Formula	Space group	Method	Result
L21 ScNi2Al	-	the RPA on formation and cohesion (on r²SCAN's orbitals)	formation energy in the random phase approximation -0.61 eV atom⁻¹; RPA cohesive energy 4.52 eV atom⁻¹
orthorhombic La3GdO4Cl4	Pmm2, no. 25	DFT (r2SCAN)	E above hull 7 meV atom⁻¹; crystal binding energy relative to isolated atoms 6.17 eV atom⁻¹; density 5.65 g/cc
rhombohedral CsVCl6	R-3m, no. 166	hybrid DFT (HSE06)	computed minimum vertical band gap 2.026 eV
Sr2PtH4	I4/mmm	optB88-vdW	lowest optical phonon frequency at Γ (imaginary shown as negative) 85.04 cm^-1